First-principles data

* BeSiAsP in I212121, No. 24, (011) surface, half a plane of As termination above Be, from the bulk band edges: r²SCAN surface EA 3.82 eV
* Sr2CoN2 in I4/mmm, (101) surface, ending in Sr over N, from the bulk band edges: HSE06 surface EA 0.41 eV
* MgNi2O4 in I41/a, No. 88, (101) surface, half a plane of Ni termination above Mg, from the bulk band edges: HSE06 surface EA 2.85 eV
* BaCN2 in R-3c, (11-20) surface, ending in 2 N over Ba2C2, from the bulk band edges: HSE06 surface EA 1.54 eV
* Na3Sr3Sb2Bi in P-62m, (10-10) surface, 7.1 Å film: HSEsol+SOC surface EA 2.58 eV
* wurtzite zinc telluride, (21-30) surface, ZnTe termination above ZnTe, from the bulk band edges: r²SCAN+rVV10 surface EA 3.42 eV; vs measured: ZnTe (cubic, F-43m): surface electron affinity = 3.5 eV
* TlFe2S3 in P21/m, No. 11, (100) surface, S termination above Tl, from the bulk band edges: r²SCAN surface EA 4.08 eV
* InGaSe3 in Cc, No. 9, (010) surface, thickness t = 6.0 Å: r²SCAN surface EA 4.24 eV
* CsTmSiS4 in P212121, (011) surface, ending in S (out of 3 S) over half a plane of Tm, S, Si, 2 S (out of 3 S) and Cs, from the bulk band edges: r²SCAN+rVV10 (remark: 4f levels left out) surface EA 2.71 eV
* Sr3Se2S in P-3m1, No. 164, (10-11) surface, half a plane of Sr termination above Se, Sr and S, from the bulk band edges: r²SCAN+rVV10 surface EA 1.78 eV
* strontium bismuth tantalate in Aea2, No. 41, (010) surface, SrO termination above 2 O, from the bulk band edges: r²SCAN surface EA 1.01 eV; vs measured: SrBi2Ta2O9 (Cmc21): surface electron affinity = 3.4 eV (film, XPS)
* KMgPO4·H2O in Pmn21, (100) surface, ending in O over H, from the bulk band edges: HSE06 surface EA 0.67 eV
* CdBeS2 in Pmc21, No. 26, (010) surface, S termination above Be, from the bulk band edges: HSE06 surface EA 3.68 eV
* Rb2ZrCl4Br2 in C2/m, (010) surface, 7.2 Å film: LDA surface EA 3.93 eV
* PN2H in P212121, (010) surface, ending in N over H, from the bulk band edges: r²SCAN surface EA 2.06 eV
* Ag2GeS3 in Cmc21, No. 36, (110) surface, GeS2 termination above Ag, from the bulk band edges: HSE06 surface EA 4.71 eV
* LaY3O6 in C2, No. 5, (20-1) surface, LaO2 termination above Y2O, from the bulk band edges: r²SCAN surface EA 0.74 eV
* copper tetraborate in Cmcm, No. 63, (010) surface, O termination above 2 B (out of B2O4), Cu, 4 O (out of B2O4) and 2 O, from the bulk band edges: r²SCAN surface EA 4.65 eV
* SrGaAlS4 in P4/nbm, No. 125, (101) surface, thickness t = 9.2 Å: HSE06 surface EA 3.13 eV
* silver aluminum sulfide in Pna21, No. 33, (010) surface, thickness t = 11.8 Å: HISS surface EA 3.44 eV
* zinc sulfate in Cmcm, No. 63, (110) surface, O termination above S and 2 O, from the bulk band edges: r²SCAN surface EA 5.68 eV
* UCu2As2 in P-3m1, No. 164, (11-20) surface, thickness t = 4.0 Å: HSE12s (remark: doubtful) surface EA 3.32 eV
* Ba3Sc4O9 in R-3, No. 148, (02-27) surface, Ba (out of Ba3Sc4O7) termination above O, Ba2Sc4O7 (out of Ba3Sc4O7) and O, from the bulk band edges: r²SCAN surface EA -0.32 eV
* α-tellurium dioxide, (101) surface, Te termination above O, from the bulk band edges: HSE06 surface EA 2.82 eV